Calculated properties

Calculations on SiSn [P63mc] with MACE-MPA-0 (machine-learned potential) yield a relative total energy (P3m1 phase taken as zero) of 0.65 meV/atom.